Computed values

Within r2SCAN meta-GGA, Hf2SrBaO6 in P4/mmm, No. 123 is found to have a volume of the conventional unit cell of 141.3 Å³ and a number of formula units Z of 1.
Within r2SCAN meta-GGA, NaKGe2H6 in Cm, No. 8 is found to have a volume of the conventional unit cell (20 atoms) of 321.4 Å³ and a volume per atom of 16.07 Å³.
Within r2SCAN meta-GGA, WAlScO6 in P-31c, No. 163 is found to have a volume of the conventional unit cell of 187.5 Å³, a number of atoms in the cell of 18 and a volume per atom of 10.42 Å³.
NaLiHgTe2 in I-4m2 was studied in LC-ωPBE, where its volume of the conventional unit cell equals 283.6 Å³ and its number of atoms in the cell equals 10.
WPt2Co in Ama2 was studied in DFT (PBEsol), where its volume of the conventional unit cell (Z = 4) equals 223.0 Å³.
Within r2SCAN meta-GGA, Rb2Cu2ZrS4 in C2/m is found to have a volume of the conventional unit cell of 395.1 Å³, a number of atoms in the cell of 18 and a volume per atom of 21.95 Å³.
CuRh2Sm2 in Immm, No. 71 was studied in r²SCAN+rVV10, where its volume of the conventional unit cell (10 atoms) equals 197.4 Å³ and its volume per atom equals 19.74 Å³.
Al3Ag7 in C2/m, No. 12 was studied in r2SCAN meta-GGA, where its volume of the conventional unit cell equals 330.6 Å³, its number of atoms in the cell equals 20 and its volume per atom equals 16.53 Å³.
Within HSE06 hybrid DFT, Pt2Tm5Te2 in Cmce, No. 64 is found to have a volume of the conventional unit cell (36 atoms) of 906.1 Å³.
Within DFT (PBEsol), Ge3Si2C in Imm2, No. 44 is found to have a volume of the conventional unit cell of 211.3 Å³ and a number of formula units Z of 2.
Pd2USi2 in I4/mmm, No. 139 was studied in DFT (PBEsol), where its volume of the conventional unit cell (10 atoms) equals 163.9 Å³.
CsAgCaCl4 in P21/m was studied in r²SCAN+rVV10, where its volume of the conventional unit cell (14 atoms) equals 408.0 Å³.